1. Zr4AuC2Bi in P-6m2, no. 187: DFT-r2SCAN absorption cross section per particle volume (C_abs/V) for a small sphere immersed in water, 400 to 700 nm 17 μm²/μm³, absorption cross section per particle volume (C_abs/V) for a small sphere immersed in water, 700 to 1350 nm 6.3 μm²/μm³
2. La5PtTe2 in Pbam: r2SCAN+rVV10 average volume of lanthanum atoms by Bader partitioning 26.8 Å3, average volume of platinum atoms by Bader partitioning 36.7 Å3, average volume of tellurium atoms by Bader partitioning 39.3 Å3
3. YFe2 in I4_1/amd, no. 141: DFT-r2SCAN D_calc 6.68 g/cm^3
4. Hf4TaIn3 in I4/mmm, no. 139: DFT-r2SCAN DOS at the Fermi level (SOC included) 0.86 per eV per atom